Simulation summary

MoP, (110)-oriented film, slab thickness of about 8 Å by PBEsol+DMFT -> Sommerfeld parameter γ 4.448 mJ/(mol K²)